First-principles data

Task: estimate the DFT-r2SCAN result for Y2Pd3GaSi4 (P-4m2).
Answer: cell volume V 171.4 Å³ and number of atoms in the cell 10

Task: estimate the DFT-PBEsol result for TlAsP2O6 (P21).
Answer: cell volume (Z = 2) 347.3 Å³

Q: What does DFT-r2SCAN give for Mg₈Ag₄Cd (I4/mmm, no. 139)?
A: The unit cell volume (26 atoms) is 527.5 Å³.

Q: What does SevenNet-0 (machine-learned potential) give for TiV₂Mn (Immm, no. 71) (remark: doubtful: it relaxed to a cell whose proportions differ from the given one's by over 8%)?
A: The unit cell volume (Z = 2) is 106.3 Å³.

Q: What does DFT-r2SCAN give for Mn₂VO₅ (C2/c, no. 15)?
A: The volume of the unit cell is 389.1 Å³, the number of atoms in the cell is 32 and the volume per atom is 12.16 Å³.

Task: estimate the SevenNet-l3i5 (machine-learned potential) result for Ga₂AlPAs₂ (Cm, no. 8).
Answer: unit cell volume (12 atoms) 271.4 Å³

Q: What does DFT-PBEsol give for SrMgZnN₂ (I4mm, no. 107)?
A: The cell volume is 158.7 Å³ and the number of atoms in the cell is 10.

Task: estimate the DFT (LDA) result for LaY₃Ag₂ (P4/mmm, no. 123).
Answer: unit cell volume (Z = 1) 151.0 Å³

Task: estimate the DFT-PBE result for Ti₇Ru₃Al₄ (P4mm, no. 99).
Answer: unit cell volume (Z = 1) 219.6 Å³

Q: What does DFT-PBEsol give for SnGe2Se3 (Cm)?
A: The unit cell volume (12 atoms) is 280.9 Å³ and the volume per atom is 23.41 Å³.

Q: What does DFT-r2SCAN give for Cd4ZnS5 (I-4m2)?
A: The unit cell volume is 482.5 Å³ and the number of formula units Z is 2.

Task: estimate the vdW-DF-cx result for Ta₈Ni₃Pt (P422, no. 89).
Answer: unit-cell volume 189.8 Å³ and number of atoms in the cell 12

Q: What does DFT-PBEsol give for argutite (GeO₂)?
A: The volume of the conventional unit cell (6 atoms) is 56.91 Å³ and the volume per atom is 9.485 Å³.

Task: estimate the DFT-PBEsol result for MgPb₅Se₂Te₄ (P3m1, no. 156).
Answer: volume of the unit cell 449.9 Å³ and number of formula units Z 1

Task: estimate the PET-OMAD-S (machine-learned potential) result for ordered In₀.₄Ga₀.₆As₀.₆Sb₀.₄ (R3m, no. 160).
Answer: unit cell volume (hexagonal axes, 30 atoms) 817.7 Å³

Q: What does SevenNet-l3i5+D3(BJ) (machine-learned potential) give for sinoite (Si₂N₂O)?
A: The volume of the unit cell (20 atoms) is 238.0 Å³ and the volume per atom is 11.90 Å³.

Q: What does DFT-PBEsol give for Co₅PdGe₃ (Amm2, no. 38)?
A: The unit cell volume is 220.3 Å³ and the number of atoms in the cell is 18.

Task: estimate the DFT-r2SCAN result for RbCoCrF6 (F-43m).
Answer: unit cell volume 504.0 Å³ and number of atoms in the cell 36

Q: What does r2SCAN+rVV10 give for K₆Bi₂O (C2/c, no. 15)?
A: The volume of the unit cell is 1226 Å³, the number of atoms in the cell is 36 and the volume per atom is 34.06 Å³.

Task: estimate the DFT-r2SCAN result for Mg2P3I (R-3m).
Answer: conventional cell volume (hexagonal axes) 1192 Å³ and number of formula units Z 6

Task: estimate the r2SCAN+rVV10 result for Ca₈As₅Se (I4̄, no. 82).
Answer: unit cell volume (28 atoms) 699.7 Å³

Task: estimate the PET-OMAD-S (machine-learned potential) result for MgBe7 (P-6m2).
Answer: unit-cell volume 76.81 Å³ and number of formula units Z 1

Q: What does PBE+D3(BJ) give for In3GaSe2S2 (P3m1)?
A: The cell volume is 212.1 Å³ and the number of atoms in the cell is 8.

Task: estimate the PET-OMAD-S (machine-learned potential) result for Cd₂ZnTe₃ (Pm, no. 6).
Answer: conventional cell volume (12 atoms) 384.5 Å³ and volume per atom 32.04 Å³

Task: estimate the r2SCAN+rVV10 result for CsGd₂CuTeS₃ (Cmcm, no. 63).
Answer: unit cell volume (Z = 4) 852.5 Å³

Q: What does DFT-r2SCAN give for Cs₂Mg₅Ga₃ (I4/mmm, no. 139)?
A: The unit cell volume is 585.6 Å³, the number of atoms in the cell is 20 and the volume per atom is 29.28 Å³.

Task: estimate the DFT (LDA) result for B3 MgTe.
Answer: volume of the unit cell 257.9 Å³ and number of atoms in the cell 8

Task: estimate the PBE0 result for Cu₁₂Sb₄S₁₃ tetrahedrite.
Answer: unit cell volume (Z = 2) 1122 Å³

Task: estimate the DFT-PBEsol result for KYSn₂O₆ (Amm2, no. 38).
Answer: cell volume (20 atoms) 263.4 Å³ and volume per atom 13.17 Å³

Q: What does DFT-r2SCAN give for ZnGa2Se2 (R-3m)?
A: The volume of the conventional unit cell (hexagonal axes, 15 atoms) is 408.1 Å³.

Task: estimate the PET-OMat-S (machine-learned potential) result for AgCuGa (P3m1, no. 156).
Answer: unit-cell volume 46.67 Å³, number of atoms in the cell 3 and volume per atom 15.56 Å³

Q: What does DFT-HSE06 give for CsNbS₂ (P6̄m2, no. 187)?
A: The unit cell volume (4 atoms) is 88.65 Å³ and the volume per atom is 22.16 Å³.